First-principles data

Formula, Space group, Method, Result
iron cobalt rhodium silicide Fe4CoRhSi2, "P-4m2, No. 115", DFT (r2SCAN), energy above the ground-state hull 38 meV atom⁻¹; crystal binding energy relative to isolated atoms 5.13 eV per atom; total density of states (TDOS) at E_F 0.45 per eV per atom; γ_bare 8.56 mJ/(mol K²); theoretical density 8.04 g/cm³
Ag3PuCl2F6, "C2/m, No. 12", r2SCAN+U, energy above the ground-state hull 103 meV atom⁻¹; total density of states (TDOS) at E_F 0.31 per eV per atom; γ_bare 8.6 mJ/(mol K²); theoretical density 5.44 g/cm³
Ca2Ir3Ga5 intermetallic, "Ibam, No. 72", DFT (r2SCAN), energy above the ground-state hull 0.0 meV atom⁻¹; crystal binding energy relative to isolated atoms 4.64 eV per atom; total density of states (TDOS) at E_F 0.49 per eV per atom; γ_bare 11.5 mJ/(mol K²); theoretical density 9.26 g/cm³; ΔH_f (incl. SOC) -0.656 eV per atom
lanthanum iron rhodium phosphide LaFeRhP2, "I-4m2, No. 119", DFT (r2SCAN), energy above the ground-state hull 46 meV atom⁻¹; crystal binding energy relative to isolated atoms 5.20 eV per atom; total density of states (TDOS) at E_F 0.72 per eV per atom; γ_bare 8.55 mJ/(mol K²); theoretical density 6.87 g/cm³
calcium zirconium platinum germanide Ca2ZrPt3Ge4, "P-4m2, No. 115", DFT (r2SCAN), energy above the ground-state hull 110 meV atom⁻¹; crystal binding energy relative to isolated atoms 5.08 eV per atom; total density of states (TDOS) at E_F 0.37 per eV per atom; γ_bare 8.8 mJ/(mol K²); theoretical density 8.83 g/cm³; ΔH_f (incl. SOC) -0.825 eV per atom
Sc2Cu2Al intermetallic, "P4/mbm, No. 127", DFT (r2SCAN), energy above the ground-state hull 22 meV atom⁻¹; crystal binding energy relative to isolated atoms 4.27 eV per atom; total density of states (TDOS) at E_F 0.73 per eV per atom; γ_bare 8.55 mJ/(mol K²); theoretical density 4.78 g/cm³
YV2Al20 intermetallic, "Fd-3m, No. 227", DFT (r2SCAN), energy above the ground-state hull 0.0 meV atom⁻¹; crystal binding energy relative to isolated atoms 3.92 eV per atom; total density of states (TDOS) at E_F 0.35 per eV per atom; γ_bare 18.9 mJ/(mol K²); theoretical density 3.25 g/cm³
Ti2RuZn intermetallic, "P4/mmm, No. 123", DFT (r2SCAN), energy above the ground-state hull 38 meV atom⁻¹; crystal binding energy relative to isolated atoms 4.80 eV per atom; total density of states (TDOS) at E_F 0.34 per eV per atom; γ_bare 3.20 mJ/(mol K²); theoretical density 7.34 g/cm³
MoICl3, "Cc, No. 9", r2SCAN+U+rVV10, energy above the ground-state hull 172 meV atom⁻¹; total density of states (TDOS) at E_F 0.13 per eV per atom; γ_bare 1.50 mJ/(mol K²); theoretical density 4.03 g/cm³; ΔH_f (incl. SOC) -0.878 eV per atom
Ag3Zn intermetallic, "I4/mmm, No. 139", DFT (r2SCAN), energy above the ground-state hull 18 meV atom⁻¹; crystal binding energy relative to isolated atoms 2.53 eV per atom; total density of states (TDOS) at E_F 0.26 per eV per atom; γ_bare 2.48 mJ/(mol K²); theoretical density 9.81 g/cm³
Hf4Zn intermetallic, "I4/mmm, No. 139", DFT (r2SCAN), energy above the ground-state hull 42 meV atom⁻¹; crystal binding energy relative to isolated atoms 5.46 eV per atom; total density of states (TDOS) at E_F 1.02 per eV per atom; γ_bare 12.05 mJ/(mol K²); theoretical density 12.47 g/cm³; ΔH_f (incl. SOC) -0.081 eV per atom
lanthanum iridium tin antimonide LaIr2SnSb, "P4/nmm, No. 129", DFT (r2SCAN), energy above the ground-state hull 0.0 meV atom⁻¹; crystal binding energy relative to isolated atoms 5.53 eV per atom; total density of states (TDOS) at E_F 0.49 per eV per atom; γ_bare 5.75 mJ/(mol K²); theoretical density 11.69 g/cm³; ΔH_f (incl. SOC) -0.721 eV per atom
scandium nickel antimonide ScNi2Sb, "P6_3/mmc, No. 194", DFT (r2SCAN), energy above the ground-state hull 140 meV atom⁻¹; crystal binding energy relative to isolated atoms 4.57 eV per atom; total density of states (TDOS) at E_F 0.74 per eV per atom; γ_bare 6.96 mJ/(mol K²); theoretical density 7.52 g/cm³; ΔH_f (incl. SOC) -0.597 eV per atom
lanthanum zinc aluminum germanide LaZn2AlGe, "P4/nmm, No. 129", DFT (r2SCAN), energy above the ground-state hull 0.0 meV atom⁻¹; crystal binding energy relative to isolated atoms 3.42 eV per atom; total density of states (TDOS) at E_F 0.22 per eV per atom; γ_bare 2.55 mJ/(mol K²); theoretical density 6.26 g/cm³
Sc3RuPt2 intermetallic, "P-3m1, No. 164", DFT (r2SCAN), energy above the ground-state hull 36 meV atom⁻¹; crystal binding energy relative to isolated atoms 6.06 eV per atom; total density of states (TDOS) at E_F 0.62 per eV per atom; γ_bare 8.70 mJ/(mol K²); theoretical density 10.11 g/cm³; ΔH_f (incl. SOC) -1.083 eV per atom
CaLaIr4 intermetallic, "F-43m, No. 216", DFT (r2SCAN), energy above the ground-state hull 8 meV atom⁻¹; crystal binding energy relative to isolated atoms 6.41 eV per atom; total density of states (TDOS) at E_F 1.06 per eV per atom; γ_bare 15.00 mJ/(mol K²); theoretical density 14.19 g/cm³; ΔH_f (incl. SOC) -0.659 eV per atom
Ca3ScAl8 intermetallic, "R3m, No. 160", DFT (r2SCAN), energy above the ground-state hull 27 meV atom⁻¹; crystal binding energy relative to isolated atoms 3.63 eV per atom; total density of states (TDOS) at E_F 0.43 per eV per atom; γ_bare 12.1 mJ/(mol K²); theoretical density 2.60 g/cm³
V2Se3, C2/c, DFT (r2SCAN), energy above the ground-state hull 33 meV atom⁻¹; crystal binding energy relative to isolated atoms 4.36 eV per atom; total density of states (TDOS) at E_F 0.23 per eV per atom; γ_bare 2.70 mJ/(mol K²); theoretical density 5.63 g/cm³
CaAu5Zn2 intermetallic, "Immm, No. 71", DFT (r2SCAN), energy above the ground-state hull 100 meV atom⁻¹; crystal binding energy relative to isolated atoms 3.12 eV per atom; total density of states (TDOS) at E_F 0.32 per eV per atom; γ_bare 6.08 mJ/(mol K²); theoretical density 12.41 g/cm³; ΔH_f (incl. SOC) -0.356 eV per atom
ZrCoRuSn intermetallic, "F-43m, No. 216", DFT (r2SCAN), energy above the ground-state hull 64 meV atom⁻¹; crystal binding energy relative to isolated atoms 5.46 eV per atom; total density of states (TDOS) at E_F 0.34 per eV per atom; γ_bare 3.20 mJ/(mol K²); theoretical density 9.47 g/cm³; ΔH_f (incl. SOC) -0.460 eV per atom
Y4PdZn2Al, R-3m, DFT (r2SCAN), energy above the ground-state hull 16 meV atom⁻¹; crystal binding energy relative to isolated atoms 3.92 eV per atom; total density of states (TDOS) at E_F 0.56 per eV per atom; γ_bare 10.64 mJ/(mol K²); theoretical density 5.71 g/cm³
strontium gold indium germanide Sr3AuIn3Ge2, "P-62m, No. 189", DFT (r2SCAN), energy above the ground-state hull 18 meV atom⁻¹; crystal binding energy relative to isolated atoms 3.30 eV per atom; total density of states (TDOS) at E_F 0.21 per eV per atom; γ_bare 4.50 mJ/(mol K²); theoretical density 6.71 g/cm³; ΔH_f (incl. SOC) -0.667 eV per atom
Zr8Co2IrCu intermetallic, "C222, No. 21", DFT (r2SCAN), energy above the ground-state hull 48 meV atom⁻¹; crystal binding energy relative to isolated atoms 5.78 eV per atom; total density of states (TDOS) at E_F 1.01 per eV per atom; γ_bare 28.7 mJ/(mol K²); theoretical density 7.97 g/cm³; ΔH_f (incl. SOC) -0.283 eV per atom
SrRhCu2 intermetallic, "R-3m, No. 166", DFT (r2SCAN), energy above the ground-state hull 40 meV atom⁻¹; crystal binding energy relative to isolated atoms 3.89 eV per atom; total density of states (TDOS) at E_F 0.50 per eV per atom; γ_bare 4.72 mJ/(mol K²); theoretical density 6.59 g/cm³